tetragonal Al7Ba2Ga (P-4m2)
functional: r2SCAN meta-GGA
unit cell volume (10 atoms): 235.3 Å³

Zn5CdS4Te2 (Cm)
functional: MACE-MPA-0 (machine-learned potential)
cell volume: 572.9 Å³
number of atoms in the cell: 24
volume per atom: 23.87 Å³

α-quartz GeO2 (P3121)
functional: r²SCAN+D3
unit cell volume: 119.9 Å³
number of atoms in the cell: 9

tetragonal O2S3Sb3 (I4/mmm)
functional: rev-vdW-DF2
unit cell volume: 611.8 Å³
number of atoms in the cell: 32

tetragonal Cu8Mg3Pd (P-4m2)
functional: EAM (force field)
unit cell volume: 176.0 Å³
number of atoms in the cell: 12

rhombohedral C2CrTi (R-3m)
functional: GGA-PBE
remark: doubtful
unit-cell volume (hexagonal axes, 12 atoms): 110.4 Å³
volume per atom: 9.196 Å³

trigonal Sb4Se7Sn (P-3m1)
functional: rev-vdW-DF2
unit-cell volume: 324.9 Å³
number of formula units Z: 1

tetragonal AsGa2Sb (I-42d)
functional: r²SCAN+rVV10
unit cell volume: 405.1 Å³
number of atoms in the cell: 16